Simulation summary

With DFT (PBEsol), we obtain for SnSiO4 in P21/c a conventional cell volume of 118.2 Å³ and a number of formula units Z of 2.
Calculations on CsO₂Sb in No. 15 with AM05 yield a conventional cell volume of 389.1 Å³ and a number of formula units Z of 4.
Calculations on N₂TiZr₃ in No. 38 with DFT (PBE) yield a conventional cell volume of 182.9 Å³, a number of formula units Z of 2 and a volume per atom of 15.24 Å³.
With DFT (r2SCAN), we obtain for Au₂CsLuSb₂ in No. 194 a conventional cell volume of 360.5 Å³ and a number of atoms in the cell of 12.
With DFT (PBEsol), we obtain for B₂N₅Sc₂Y in No. 71 a conventional cell volume of 206.2 Å³ and a number of formula units Z of 2.
With DFT (LDA), we obtain for ordered Zn₀.₅Hg₀.₅S₀.₅Te₀.₅ in No. 156 a conventional cell volume of 102.9 Å³, a number of atoms in the cell of 4 and a volume per atom of 25.73 Å³.
Calculations on Ca₄SSb₂ in No. 122 with r²SCAN+rVV10 yield a conventional cell volume of 780.6 Å³ and a number of atoms in the cell of 28.
With DFT (r2SCAN), we obtain for AuOZr₃ in No. 63 a conventional cell volume of 350.0 Å³, a number of formula units Z of 4 and a volume per atom of 17.50 Å³.
Calculations on Al₂LaLuO₆ in No. 155 with DFT (PBE) yield a conventional cell volume (hexagonal axes) of 321.7 Å³, a number of formula units Z of 3 and a volume per atom of 10.72 Å³.
Calculations on C₃Si₂ in No. 141 with MACE-MPA-0 (machine-learned potential) yield a conventional cell volume (20 atoms) of 185.4 Å³.
With RPBE, we obtain for double perovskite cesium sodium iron chloride in No. 225 a conventional cell volume of 1280 Å³ and a number of atoms in the cell of 40.
Calculations on InGaAs2 in P3m1 with DFT (PBE) yield a conventional cell volume of 106.8 Å³, a number of atoms in the cell of 4 and a volume per atom of 26.70 Å³.
With mBEEF, we obtain for Cs2SCl6 in Fm-3m a conventional cell volume (36 atoms) of 1155 Å³.
Calculations on CdN₃ in No. 14 with rev-vdW-DF2 yield a conventional cell volume (16 atoms) of 242.5 Å³ and a volume per atom of 15.16 Å³.
Calculations on GaY₂Zn in No. 38 with DFT (PBEsol) yield a conventional cell volume of 181.8 Å³ and a number of atoms in the cell of 8.
With DFT (PBEsol), we obtain for Co₄Fe₂Ni₃Pd in No. 1 a conventional cell volume of 110.2 Å³ and a number of formula units Z of 1.
Calculations on vacancy-ordered double perovskite Cs2TeBr6 in Fm-3m with SCAN yield a conventional cell volume of 1329 Å³ and a number of formula units Z of 4.
Calculations on Co₁₆Cr₆Si₇ in No. 139 with DFT (PBE) yield a conventional cell volume of 665.3 Å³ and a number of formula units Z of 2.
Calculations on SmTh3Pt12 in P4/mmm with DFT (r2SCAN) yield a conventional cell volume (Z = 1) of 295.4 Å³.
Calculations on AlBN₂ in No. 187 with DFT (PBE) yield a conventional cell volume of 40.89 Å³, a number of atoms in the cell of 4 and a volume per atom of 10.22 Å³.
With r²SCAN+rVV10, we obtain for AgAuI2 in C2/m a conventional cell volume (8 atoms) of 255.6 Å³.
With EAM (force field), we obtain for Co₆CuNi₃ in No. 38 a conventional cell volume of 222.8 Å³ and a number of formula units Z of 2.
With DFT (LDA), we obtain for NaScO2 in I41/amd a conventional cell volume (16 atoms) of 172.9 Å³ and a volume per atom of 10.81 Å³.
With DFT (r2SCAN), we obtain for InBSb2 in R3m a conventional cell volume (hexagonal axes, 12 atoms) of 315.4 Å³.
With r²SCAN+rVV10, we obtain for As₃Ca₅ in No. 193 a conventional cell volume (16 atoms) of 415.2 Å³.
Calculations on Au₂BaMg in No. 166 with SOGGA yield a conventional cell volume (hexagonal axes) of 308.2 Å³ and a number of atoms in the cell of 12.
Calculations on LaY3Se8 in Cm with PET-OMAD-S+D3(BJ) (machine-learned potential) yield a conventional cell volume (24 atoms) of 609.8 Å³.
Calculations on MgZnO2 in Cm with DFT (r2SCAN) yield a conventional cell volume of 94.59 Å³ and a number of formula units Z of 2.
Calculations on Bi₃CaMg₅ in No. 194 with DFT (r2SCAN) yield a conventional cell volume of 477.0 Å³ and a number of formula units Z of 2.
Calculations on UTaC2 in R-3m with DFT (r2SCAN) yield a conventional cell volume (hexagonal axes) of 155.3 Å³ and a number of atoms in the cell of 12.
With DFT (r2SCAN), we obtain for Na2MgGeTe4 in I-42m a conventional cell volume of 481.6 Å³, a number of atoms in the cell of 16 and a volume per atom of 30.10 Å³.
With DFT (LDA), we obtain for Hf₃Se₈Ti in No. 166 a conventional cell volume (hexagonal axes) of 836.4 Å³, a number of formula units Z of 3 and a volume per atom of 23.23 Å³.